SrPtSb3 (Fmm2) was studied in GGA-PBE, where its cell volume V equals 555.7 Å³ and its number of atoms in the cell equals 20. Within r²SCAN, Ca₂Y₂O₅ (Cmcm, no. 63) is found to have a volume of the conventional unit cell of 509.0 Å³ and a number of atoms in the cell of 36. thorianite (ThO₂) was studied in PET-MAD (a learned potential that was trained on r2SCAN), at its own relaxed structure and not DFT's, where its unit cell volume equals 175.9 Å³, its number of formula units Z equals 4 and its volume per atom equals 14.66 Å³. Within GGA-PBE, Cs₄PtI₂ (Pbam, no. 55) is found to have a unit cell volume of 805.0 Å³ and a number of atoms in the cell of 14.